compound	space group	system	method	remark	result
NaNi2S3	P-3m1	-	r2SCAN	-	energy above hull 21 meV/atom; cohesive energy 3.87 eV/atom; density 3.59 g/cm³
Cu6InO8Cl	Fm-3m	-	HSE06	-	sizes of the largest moments within atomic spheres (Cu) 0.72 μB
PbB2S4	Cccm	-	r²SCAN shifted to the HSE06 gap	-	refractive index at 589 nm (along a) 2.69; refractive index at 589 nm (along b) 2.80; refractive index at 589 nm (along c) 2.78
V8Pt (101) surface	I4/mmm	t_film = 11.4 Å	GAM	doubtful: it includes the strain energy of another functional's geometry	surface energy 3.2 J/m²
KSrAsO4·8H2O	I4_1md	-	r2SCAN	-	mean Bader charge (K) 0.88 e; mean Bader charge (Sr) 1.72 e; mean Bader charge (H) 0.62 e; mean Bader charge (As) 2.79 e; mean Bader charge (O) -1.28 e
In2TeSe2	I41md	Co on In's site, in the growth that favours it most	r²SCAN+rVV10 with HSE06 band edges	-	formation energy with Fermi level in mid gap 1.00 eV
KNaMnCl4	P2_1/m	-	r²SCAN+U+rVV10	-	magnetic moment 0.0 μB per atom
ordered Mg0.2Cd0.8S	I-4	S self-interstitial, under the most favorable growth conditions for the defect	r²SCAN+rVV10 with HSE06 band edges	-	formation energy with Fermi level in mid gap 1.48 eV
YTlGeBr6	P312	-	LDA	-	bulk modulus 23 GPa
KNaZnP2O7	P2_1/c	-	r2SCAN	-	mean Bader basin volume (K) 21.5 Å³; mean Bader basin volume (Na) 8.3 Å³; mean Bader basin volume (Zn) 10.8 Å³; mean Bader basin volume (P) 2.9 Å³; mean Bader basin volume (O) 17.5 Å³
MnRh4Ir	Cmmm	-	r2SCAN	-	states at the Fermi level 0.95 per eV per atom
MgAuIn	P-62m	-	r2SCAN	-	reflectance (450 nm) 76 %; reflectance (550 nm) 74 %; reflectance (633 nm) 76 %; reflectance (650 nm) 77 %